{"compound": "monoclinic O4 Se1 Te1", "space_group": "Cc", "system": "n-type conduction", "method": "r²SCAN with spin–orbit coupling", "Seebeck coefficient S at T = 900 K and doping concentration 1e+18 cm⁻³ [uV/K]": -709, "Seebeck coefficient S at T = 900 K and doping concentration 1e+19 cm⁻³ [uV/K]": -510, "Seebeck coefficient S at T = 900 K and doping concentration 1e+20 cm⁻³ [uV/K]": -313, "Seebeck coefficient S at T = 900 K and doping concentration 1e+21 cm⁻³ [uV/K]": -124}
{"compound": "Ba3W2O9", "space_group": "R-3m", "system": "holes", "method": "r²SCAN with spin–orbit coupling", "Seebeck coefficient S at T = 900 K and doping concentration 1e+18 cm⁻³ [uV/K]": 870, "Seebeck coefficient S at T = 900 K and doping concentration 1e+19 cm⁻³ [uV/K]": 671, "Seebeck coefficient S at T = 900 K and doping concentration 1e+20 cm⁻³ [uV/K]": 473, "Seebeck coefficient S at T = 900 K and doping concentration 1e+21 cm⁻³ [uV/K]": 274}
{"compound": "tetragonal barium tin oxide Ba4Sn3O10", "space_group": "I4/mmm", "system": "holes", "method": "r²SCAN with spin–orbit coupling", "Seebeck coefficient S at T = 900 K and doping concentration 1e+18 cm⁻³ [uV/K]": 864, "Seebeck coefficient S at T = 900 K and doping concentration 1e+19 cm⁻³ [uV/K]": 666, "Seebeck coefficient S at T = 900 K and doping concentration 1e+20 cm⁻³ [uV/K]": 468, "Seebeck coefficient S at T = 900 K and doping concentration 1e+21 cm⁻³ [uV/K]": 270}
{"compound": "hexagonal lanthanum titanium arsenide La3TiAs5", "space_group": "P63/mcm", "system": "n-type conduction", "method": "r²SCAN with spin–orbit coupling", "remark": "The undoped crystal's own electrons and holes change the coefficient by 10 μV/K or more up to 10²¹ per cm³ at 300 K, up to 10²¹ at 600 K and up to 10²¹ at 900 K, and the second set's often at heavier doping and lower temperature too. Those values, of which some even have their sign reversed, hang on the overlap, and on giving electrons and holes the same relaxation time. r2SCAN can close a real gap. HSE06 gives these bands no gap", "Seebeck coefficient S at T = 900 K and doping concentration 1e+18 cm⁻³ [uV/K]": 27, "Seebeck coefficient S at T = 900 K and doping concentration 1e+19 cm⁻³ [uV/K]": 27, "Seebeck coefficient S at T = 900 K and doping concentration 1e+20 cm⁻³ [uV/K]": 27, "Seebeck coefficient S at T = 900 K and doping concentration 1e+21 cm⁻³ [uV/K]": 28}
{"compound": "orthorhombic Ca(SCN)2·2H2O", "space_group": "Pnma", "system": "holes", "method": "r²SCAN with spin–orbit coupling", "Seebeck coefficient S at T = 900 K and doping concentration 1e+18 cm⁻³ [uV/K]": 799, "Seebeck coefficient S at T = 900 K and doping concentration 1e+19 cm⁻³ [uV/K]": 600, "Seebeck coefficient S at T = 900 K and doping concentration 1e+20 cm⁻³ [uV/K]": 402, "Seebeck coefficient S at T = 900 K and doping concentration 1e+21 cm⁻³ [uV/K]": 203}
{"compound": "B20-type RhGe", "system": "holes", "method": "HSE06 with spin–orbit coupling", "Seebeck coefficient S at T = 900 K and doping concentration 1e+18 cm⁻³ [uV/K]": 32, "Seebeck coefficient S at T = 900 K and doping concentration 1e+19 cm⁻³ [uV/K]": 32, "Seebeck coefficient S at T = 900 K and doping concentration 1e+20 cm⁻³ [uV/K]": 37, "Seebeck coefficient S at T = 900 K and doping concentration 1e+21 cm⁻³ [uV/K]": 65}
{"compound": "rhombohedral Li3In2(PO4)3", "system": "n-type conduction", "method": "r²SCAN with spin–orbit coupling", "Seebeck coefficient S at T = 900 K and doping concentration 1e+18 cm⁻³ [uV/K]": -565, "Seebeck coefficient S at T = 900 K and doping concentration 1e+19 cm⁻³ [uV/K]": -368, "Seebeck coefficient S at T = 900 K and doping concentration 1e+20 cm⁻³ [uV/K]": -181}
{"compound": "α-lithium amidoborane (LiBNH5)", "system": "holes", "method": "HSE06 with spin–orbit coupling", "Seebeck coefficient S at T = 900 K and doping concentration 1e+18 cm⁻³ [uV/K]": 810, "Seebeck coefficient S at T = 900 K and doping concentration 1e+19 cm⁻³ [uV/K]": 612, "Seebeck coefficient S at T = 900 K and doping concentration 1e+20 cm⁻³ [uV/K]": 414, "Seebeck coefficient S at T = 900 K and doping concentration 1e+21 cm⁻³ [uV/K]": 217}
{"compound": "tetragonal indium zirconium bromide In2ZrBr6", "space_group": "P4/mnc", "system": "holes", "method": "HSE06 with spin–orbit coupling", "Seebeck coefficient S at T = 900 K and doping concentration 1e+18 cm⁻³ [uV/K]": 721, "Seebeck coefficient S at T = 900 K and doping concentration 1e+19 cm⁻³ [uV/K]": 523, "Seebeck coefficient S at T = 900 K and doping concentration 1e+20 cm⁻³ [uV/K]": 326, "Seebeck coefficient S at T = 900 K and doping concentration 1e+21 cm⁻³ [uV/K]": 140}
{"compound": "tetragonal Al2 Ge1 Te1", "space_group": "I-42d", "system": "n-type conduction", "method": "r²SCAN with spin–orbit coupling", "Seebeck coefficient S at T = 900 K and doping concentration 1e+18 cm⁻³ [uV/K]": -636, "Seebeck coefficient S at T = 900 K and doping concentration 1e+19 cm⁻³ [uV/K]": -442, "Seebeck coefficient S at T = 900 K and doping concentration 1e+20 cm⁻³ [uV/K]": -251, "Seebeck coefficient S at T = 900 K and doping concentration 1e+21 cm⁻³ [uV/K]": -106}
{"compound": "CuPt-ordered In2AsP", "system": "n-type conduction", "method": "r²SCAN with spin–orbit coupling", "remark": "The undoped crystal's own electrons and holes change the coefficient by 10 μV/K or more up to 10¹⁸ per cm³ at 900 K, and the second set's often at heavier doping and lower temperature too. Those values hang on the gap, and on giving electrons and holes the same relaxation time. r2SCAN usually makes a gap too narrow. HSE06 gives these bands a gap of 0.74 eV", "Seebeck coefficient S at T = 900 K and doping concentration 1e+18 cm⁻³ [uV/K]": -226, "Seebeck coefficient S at T = 900 K and doping concentration 1e+19 cm⁻³ [uV/K]": -120}
{"compound": "SrGe2O5", "space_group": "C2/c", "system": "holes", "method": "HSE06 with spin–orbit coupling", "Seebeck coefficient S at T = 900 K and doping concentration 1e+18 cm⁻³ [uV/K]": 809, "Seebeck coefficient S at T = 900 K and doping concentration 1e+19 cm⁻³ [uV/K]": 611, "Seebeck coefficient S at T = 900 K and doping concentration 1e+20 cm⁻³ [uV/K]": 412, "Seebeck coefficient S at T = 900 K and doping concentration 1e+21 cm⁻³ [uV/K]": 213}
{"compound": "tetragonal Ag2 Cd1 Ge1 O4", "space_group": "I-4", "system": "holes", "method": "HSE06 with spin–orbit coupling", "Seebeck coefficient S at T = 900 K and doping concentration 1e+18 cm⁻³ [uV/K]": 237, "Seebeck coefficient S at T = 900 K and doping concentration 1e+19 cm⁻³ [uV/K]": 475, "Seebeck coefficient S at T = 900 K and doping concentration 1e+20 cm⁻³ [uV/K]": 288, "Seebeck coefficient S at T = 900 K and doping concentration 1e+21 cm⁻³ [uV/K]": 120}
{"compound": "triclinic C8H5N4NaO4", "space_group": "P-1", "system": "holes", "method": "HSE06 with spin–orbit coupling", "remark": "The holes are so heavy that they may hop rather than move in bands, which the calculation assumes", "Seebeck coefficient S at T = 900 K and doping concentration 1e+18 cm⁻³ [uV/K]": 799, "Seebeck coefficient S at T = 900 K and doping concentration 1e+19 cm⁻³ [uV/K]": 600, "Seebeck coefficient S at T = 900 K and doping concentration 1e+20 cm⁻³ [uV/K]": 401, "Seebeck coefficient S at T = 900 K and doping concentration 1e+21 cm⁻³ [uV/K]": 194}
{"compound": "rhombohedral As4 Ga4 Hg1 Se1", "space_group": "R3m", "system": "holes", "method": "HSE06 with spin–orbit coupling", "Seebeck coefficient S at T = 900 K and doping concentration 1e+18 cm⁻³ [uV/K]": 570, "Seebeck coefficient S at T = 900 K and doping concentration 1e+19 cm⁻³ [uV/K]": 391, "Seebeck coefficient S at T = 900 K and doping concentration 1e+20 cm⁻³ [uV/K]": 213, "Seebeck coefficient S at T = 900 K and doping concentration 1e+21 cm⁻³ [uV/K]": 96}
{"compound": "aluminate sodalite Cd4Al6O12Te", "system": "holes", "method": "HSE06 with spin–orbit coupling", "remark": "The holes are so heavy that they may hop rather than move in bands, which the calculation assumes", "Seebeck coefficient S at T = 900 K and doping concentration 1e+18 cm⁻³ [uV/K]": 808, "Seebeck coefficient S at T = 900 K and doping concentration 1e+19 cm⁻³ [uV/K]": 610, "Seebeck coefficient S at T = 900 K and doping concentration 1e+20 cm⁻³ [uV/K]": 411, "Seebeck coefficient S at T = 900 K and doping concentration 1e+21 cm⁻³ [uV/K]": 206}